Simulation summary

At the r2SCAN level, La3Pd5Si (space group Imma) shows a states at the Fermi level per eV per atom of its element (La 5d) of 0.63, a states at the Fermi level per eV per atom of its element (La 4f) of 0.059, a states at the Fermi level per eV per atom of its element (Pd 4d) of 0.15 and a states at the Fermi level per eV per atom of its element (Si 3p) of 0.46.

According to r2SCAN, RbPtPb (space group C2/m) has a volume of 32.2 Å³/atom.

At the HSE06 with spin–orbit coupling level, the AlxGa1−xAs (x = 0.875)/Ge heterojunction on a (110) Al0.875Ga0.125As substrate (remark: this method failed a lab check: barrier for electrons) shows an electron barrier from the first layer into the second of -0.125 eV.

At the PBEsol level, the (010) surface of V2Se3 (space group P21/m) (6.5 Å film) shows a density of states within about 0.2 eV of the Fermi level of 0.747 states/eV per atom.

At the r2SCAN level, Ac3InGa5O14 (space group P321) shows a volume of 14.1 Å³/atom.

At the MACE-MPA-0 (machine-learned potential) level, Hf3PtS4Te4 (space group R3m) shows a formation energy of -0.96 eV/atom.

At the r2SCAN level, RhIr5Al6 (space group Cmmm) shows a bulk modulus of 245 GPa.

According to r2SCAN, Rb2Np(PO4)2 (space group P-3) has a sizes of spin moments (with spin-orbit coupling, Np) of 2.50 μB.